Calculated properties

[r2SCAN meta-GGA] SrCa3Hf4O12 (Pm): unit cell volume = 258.8 Å³, number of formula units Z = 1